DFT results

compound, symmetry, theory, result
Pt3ZnB, "C2/m, #12", DFT-r2SCAN, Pt 5d projected DOS at the Fermi level (states/eV per Pt atom) 0.25; Zn 3d projected DOS at the Fermi level (states/eV per Zn atom) 0.013; B 2p projected DOS at the Fermi level (states/eV per B atom) 0.18
Ti5Fe4In, "P4/mmm, #123", DFT-r2SCAN, Ti 3d projected DOS at the Fermi level (states/eV per Ti atom) 0.65; Fe 3d projected DOS at the Fermi level (states/eV per Fe atom) 0.66; In 5s projected DOS at the Fermi level (states/eV per In atom) 0.018; In 5p projected DOS at the Fermi level (states/eV per In atom) 0.27
Y7In3C2, "Cmmm, #65", DFT-r2SCAN, Y 4d projected DOS at the Fermi level (states/eV per Y atom) 0.71; In 5s projected DOS at the Fermi level (states/eV per In atom) 0.028; In 5p projected DOS at the Fermi level (states/eV per In atom) 0.50; C 2p projected DOS at the Fermi level (states/eV per C atom) 0.10
BaEuPBr, "R3m, #160", r2SCAN+rVV10, Ba 5d projected DOS at the Fermi level (states/eV per Ba atom) 0.028; Eu 5d projected DOS at the Fermi level (states/eV per Eu atom) 0.023; Eu 4f projected DOS at the Fermi level (states/eV per Eu atom) 1.50; P 3p projected DOS at the Fermi level (states/eV per P atom) 0.021; Br 4p projected DOS at the Fermi level (states/eV per Br atom) 0.005
CrNi12Ge3, P4/mmm, DFT-r2SCAN, Cr 3d projected DOS at the Fermi level (states/eV per Cr atom) 0.94; Ni 3d projected DOS at the Fermi level (states/eV per Ni atom) 0.66; Ge 4s projected DOS at the Fermi level (states/eV per Ge atom) 0.018; Ge 4p projected DOS at the Fermi level (states/eV per Ge atom) 0.099
SrY2Mg9, "R-3m, #166", DFT-r2SCAN, Sr 4d projected DOS at the Fermi level (states/eV per Sr atom) 1.00; Y 4d projected DOS at the Fermi level (states/eV per Y atom) 1.93
cubic LaNiO3, -, r2SCAN+U, La 5d projected DOS at the Fermi level (states/eV per La atom) 0.002; La 4f projected DOS at the Fermi level (states/eV per La atom) 0.002; Ni 3d projected DOS at the Fermi level (states/eV per Ni atom) 0.15; O 2p projected DOS at the Fermi level (states/eV per O atom) 0.11
Ba2Zn3Al, Fmmm, DFT-r2SCAN, Ba 5d projected DOS at the Fermi level (states/eV per Ba atom) 1.12; Zn 3d projected DOS at the Fermi level (states/eV per Zn atom) 0.009; Al 3p projected DOS at the Fermi level (states/eV per Al atom) 1.06
Fe2NbS3, "P2_1/m, #11", r2SCAN+rVV10, Fe 3d projected DOS at the Fermi level (states/eV per Fe atom) 0.28; Nb 4d projected DOS at the Fermi level (states/eV per Nb atom) 0.21; S 3p projected DOS at the Fermi level (states/eV per S atom) 0.082
Y5CoSe4, I4/m, DFT-r2SCAN, Y 4d projected DOS at the Fermi level (states/eV per Y atom) 0.18; Co 3d projected DOS at the Fermi level (states/eV per Co atom) 0.097; Se 4p projected DOS at the Fermi level (states/eV per Se atom) 0.018
Nb2NiIr, "P4/mmm, #123", DFT-r2SCAN, Nb 4d projected DOS at the Fermi level (states/eV per Nb atom) 0.92; Ni 3d projected DOS at the Fermi level (states/eV per Ni atom) 0.50; Ir 5d projected DOS at the Fermi level (states/eV per Ir atom) 0.38
GdNiGe, Pnma, DFT-r2SCAN, Gd 5d projected DOS at the Fermi level (states/eV per Gd atom) 0.54; Gd 4f projected DOS at the Fermi level (states/eV per Gd atom) 0.039; Ni 3d projected DOS at the Fermi level (states/eV per Ni atom) 0.71; Ge 4s projected DOS at the Fermi level (states/eV per Ge atom) 0.024; Ge 4p projected DOS at the Fermi level (states/eV per Ge atom) 0.49
Ca3Pd5Al6, "Pmmn, #59", DFT-r2SCAN, Ca 3d projected DOS at the Fermi level (states/eV per Ca atom) 0.36; Pd 4d projected DOS at the Fermi level (states/eV per Pd atom) 0.19; Al 3p projected DOS at the Fermi level (states/eV per Al atom) 0.54
Zr4NSe5, "C2/m, #12", DFT-r2SCAN, Zr 4d projected DOS at the Fermi level (states/eV per Zr atom) 0.56; N 2p projected DOS at the Fermi level (states/eV per N atom) 0.035; Se 4p projected DOS at the Fermi level (states/eV per Se atom) 0.14
La2Pd4SnP3, "P-4m2, #115", DFT-r2SCAN, La 5d projected DOS at the Fermi level (states/eV per La atom) 0.40; La 4f projected DOS at the Fermi level (states/eV per La atom) 0.078; Pd 4d projected DOS at the Fermi level (states/eV per Pd atom) 0.30; Sn 5s projected DOS at the Fermi level (states/eV per Sn atom) 0.087; Sn 5p projected DOS at the Fermi level (states/eV per Sn atom) 0.23; P 3p projected DOS at the Fermi level (states/eV per P atom) 0.41
Ti3NbRh2, P4/mmm, DFT-r2SCAN, Ti 3d projected DOS at the Fermi level (states/eV per Ti atom) 0.71; Nb 4d projected DOS at the Fermi level (states/eV per Nb atom) 0.82; Rh 4d projected DOS at the Fermi level (states/eV per Rh atom) 0.40
Y3Rh2, "P4/mbm, #127", DFT-r2SCAN, Y 4d projected DOS at the Fermi level (states/eV per Y atom) 0.59; Rh 4d projected DOS at the Fermi level (states/eV per Rh atom) 0.27
La2Pt4InGa3, "P-4m2, #115", DFT-r2SCAN, La 5d projected DOS at the Fermi level (states/eV per La atom) 0.90; La 4f projected DOS at the Fermi level (states/eV per La atom) 0.12; Pt 5d projected DOS at the Fermi level (states/eV per Pt atom) 0.40; In 5s projected DOS at the Fermi level (states/eV per In atom) 0.043; In 5p projected DOS at the Fermi level (states/eV per In atom) 0.70; Ga 4s projected DOS at the Fermi level (states/eV per Ga atom) 0.076
RhAu2Zn, P4/mmm, DFT-r2SCAN, Rh 4d projected DOS at the Fermi level (states/eV per Rh atom) 1.19; Au 5d projected DOS at the Fermi level (states/eV per Au atom) 0.16; Zn 3d projected DOS at the Fermi level (states/eV per Zn atom) 0.008
Sc3Co8Sn, P3m1, DFT-r2SCAN, Sc 3d projected DOS at the Fermi level (states/eV per Sc atom) 0.31; Co 3d projected DOS at the Fermi level (states/eV per Co atom) 0.86; Sn 5s projected DOS at the Fermi level (states/eV per Sn atom) 0.031; Sn 5p projected DOS at the Fermi level (states/eV per Sn atom) 0.18
Ho5Ga3, "P6_3/mcm, #193", DFT-r2SCAN, Ho 5d projected DOS at the Fermi level (states/eV per Ho atom) 0.83; Ga 4s projected DOS at the Fermi level (states/eV per Ga atom) 0.018; Ga 4p projected DOS at the Fermi level (states/eV per Ga atom) 0.90
U3Ni5Al19, "Cmcm, #63", DFT-r2SCAN, U 6d projected DOS at the Fermi level (states/eV per U atom) 0.38; U 5f projected DOS at the Fermi level (states/eV per U atom) 1.14; Ni 3d projected DOS at the Fermi level (states/eV per Ni atom) 0.18; Al 3p projected DOS at the Fermi level (states/eV per Al atom) 0.15
Pd6AuIn, "C2/m, #12", DFT-r2SCAN, Pd 4d projected DOS at the Fermi level (states/eV per Pd atom) 0.66; Au 5d projected DOS at the Fermi level (states/eV per Au atom) 0.15; In 5s projected DOS at the Fermi level (states/eV per In atom) 0.066; In 5p projected DOS at the Fermi level (states/eV per In atom) 0.27
NdMgSi2, "I4_1/amd, #141", DFT-r2SCAN, Nd 5d projected DOS at the Fermi level (states/eV per Nd atom) 0.39; Si 3p projected DOS at the Fermi level (states/eV per Si atom) 0.18
Hf4GaSb, "P4/mcc, #124", DFT-r2SCAN, Hf 5d projected DOS at the Fermi level (states/eV per Hf atom) 0.49; Ga 4s projected DOS at the Fermi level (states/eV per Ga atom) 0.007; Ga 4p projected DOS at the Fermi level (states/eV per Ga atom) 0.15; Sb 5s projected DOS at the Fermi level (states/eV per Sb atom) 0.010; Sb 5p projected DOS at the Fermi level (states/eV per Sb atom) 0.061
HfPdPtGa, "F-43m, #216", DFT-r2SCAN, Hf 5d projected DOS at the Fermi level (states/eV per Hf atom) 0.69; Pd 4d projected DOS at the Fermi level (states/eV per Pd atom) 0.33; Pt 5d projected DOS at the Fermi level (states/eV per Pt atom) 0.29; Ga 4s projected DOS at the Fermi level (states/eV per Ga atom) 0.041; Ga 4p projected DOS at the Fermi level (states/eV per Ga atom) 0.38
LaCeHgO2, "I4mm, #107", DFT-r2SCAN, La 5d projected DOS at the Fermi level (states/eV per La atom) 0.52; La 4f projected DOS at the Fermi level (states/eV per La atom) 0.12; Ce 5d projected DOS at the Fermi level (states/eV per Ce atom) 0.36; Ce 4f projected DOS at the Fermi level (states/eV per Ce atom) 0.53; Hg 5d projected DOS at the Fermi level (states/eV per Hg atom) 0.008; O 2p projected DOS at the Fermi level (states/eV per O atom) 0.047
Rh2MoGa, "P4/mmm, #123", DFT-r2SCAN, Rh 4d projected DOS at the Fermi level (states/eV per Rh atom) 0.35; Mo 4d projected DOS at the Fermi level (states/eV per Mo atom) 0.72; Ga 4s projected DOS at the Fermi level (states/eV per Ga atom) 0.017; Ga 4p projected DOS at the Fermi level (states/eV per Ga atom) 0.074
LaHf2Zn9, R-3m, DFT-r2SCAN, La 5d projected DOS at the Fermi level (states/eV per La atom) 0.89; La 4f projected DOS at the Fermi level (states/eV per La atom) 0.099; Hf 5d projected DOS at the Fermi level (states/eV per Hf atom) 1.37; Zn 3d projected DOS at the Fermi level (states/eV per Zn atom) 0.013
Ba6AuP2, "C2/m, #12", r2SCAN+rVV10, Ba 5d projected DOS at the Fermi level (states/eV per Ba atom) 0.41; Au 5d projected DOS at the Fermi level (states/eV per Au atom) 0.010; P 3p projected DOS at the Fermi level (states/eV per P atom) 0.11
V8Ga41, R-3, DFT-r2SCAN, V 3d projected DOS at the Fermi level (states/eV per V atom) 0.58; Ga 4s projected DOS at the Fermi level (states/eV per Ga atom) 0.033; Ga 4p projected DOS at the Fermi level (states/eV per Ga atom) 0.16
Ti3NiIr2In2Ga, Amm2, DFT-r2SCAN, Ga 4p projected DOS at the Fermi level (states/eV per Ga atom) 0.11